First-principles data

With HSE06 hybrid DFT, we obtain for Na2UTe3 in C2/m a calculated single-spin-channel band gap of 2.73 eV.